Simulation summary

F<sub>4</sub>KLa in Pnma, No. 62 | hybrid DFT (HSE06) | calculated band gap: 9.4 eV
Al<sub>7</sub>CuLa<sub>2</sub> in P4mm, No. 99 | r²SCAN+rVV10 | calculated band gap: 0.0 eV